Calculated properties

| Formula | Space group | Theory | Remark | Magnetic moment [μB/formula unit] |
|---|---|---|---|---|
| MnPS3 | C2/m | RPBE | it relaxed far from the starting structure; in its own antiferromagnetic order | 0.00 |
| iron antimonate (FeSbO$_{4}$) | Cmmm, no. 65 | r2SCAN+U | - | 0.00 |
| MnFe3Co2 | Cmmm | PBEsol+SOC | another spin order may be lower | 12.81 |
| Bi2Hf24Zr11Ge11O96 | C2 | r2SCAN meta-GGA | - | 0.00 |
| K$_{2}$EuGeSe$_{5}$ | P2$_{1}$/c, no. 14 | r2SCAN+rVV10 | - | 7.00 |
| AlSb$_{2}$Te$_{2}$Cl$_{4}$ | P-1, no. 2 | r2SCAN+rVV10 | - | 0.00 |
| NBBF (NaBe$_{2}$(BO$_{3}$)F$_{2}$) | Cc, no. 9 | r2SCAN+rVV10 | - | 0.00 |
| NaCl-type uranium nitride | - | MS2 | - | 1.25 |
| yttrium diselenide (YSe$_{2}$) | P2$_{1}$/c, no. 14 | r2SCAN meta-GGA | - | 0.00 |
| manganese tetraboride (MnB$_{4}$) | Pnnm, no. 58 | DFT-LDA | - | 0.37 |
| NbMoS4 | P-6m2 | rev-vdW-DF2 | - | 0.00 |
| 1:2 ordered perovskite barium cobalt tantalate | - | WC | other calculations of this phase find no net moment | 3.0 |
| antiperovskite Ti$_{3}$TlC | - | r2SCAN meta-GGA | - | 0.00 |
| CoFe4GaO8 | R3m | r2SCAN+U | - | 16.00 |
| Cu$_{4}$MgO$_{3}$ | P-1, no. 2 | r2SCAN meta-GGA | - | 0.00 |
| YTa$_{2}$O$_{6}$ | Pmn2$_{1}$, no. 31 | r2SCAN meta-GGA | - | 0.00 |